| Compound | Space group | Functional | Cv (T = 50 K) [J/(mol K)] | Cv (T = 100 K) [J/(mol K)] | Cv (T = 200 K) [J/(mol K)] | Cv (T = 298 K) [J/(mol K)] | Cv (T = 600 K) [J/(mol K)] | Cv (T = 1000 K) [J/(mol K)] | expt. |
|---|---|---|---|---|---|---|---|---|---|
| rhombohedral Ba₂MnB₆O₁₂ | R3̄ | r²SCAN+U | 65 | 151 | 250 | 315 | 428 | 481 | - |
| tetragonal YCu₂Si₂ | I4/mmm | r²SCAN | 24.5 | 64.0 | 100.0 | 112.0 | 121.5 | 123.5 | - |
| trigonal barium manganese tantalate (Ba3MnTa2O9) | P3̄m1 | r²SCAN+U | 70 | 164 | 261 | 308 | 354 | 366 | - |
| Ca2YMoO6 | P21/c | r²SCAN+U | 29 | 86 | 164 | 200 | 235 | 244 | - |
| Sc3SnO | P4/mbm | r²SCAN | 24.0 | 63.5 | 100.5 | 112.5 | 121.5 | 123.5 | - |
| monoclinic FeAu₃O₆ | C2/m | r²SCAN+U | 39 | 90 | 152 | 189 | 230 | 242 | - |
| orthorhombic GeRuS | Pmn2₁ | r²SCAN | 9.6 | 32.4 | 57.0 | 65.7 | 72.3 | 73.8 | - |
| Cs3AuSi4 | Pmmn | r²SCAN | 98.4 | 136.8 | 172.8 | 185.6 | 196.0 | 198.4 | - |
| high-barium disilicate (BaSi2O5) | - | r²SCAN | 29.6 | 61.6 | 104.8 | 132.0 | 172.8 | 188.8 | BaSi2O5 (Pnma): heat capacity = 134.2 J/(mol K) (298 K) |
| Li2CdZrF8 | I-4 | r²SCAN | 38 | 106 | 204 | 247 | 284 | 294 | - |
| Cd2Zn2TeSe3 | C2 | r²SCAN+rVV10 | 81.6 | 144.8 | 182.4 | 191.2 | 197.6 | 199.2 | - |
| MnH2C6O4S | C2/c | r²SCAN+rVV10 | 34 | 77 | 134 | 176 | 259 | 302 | - |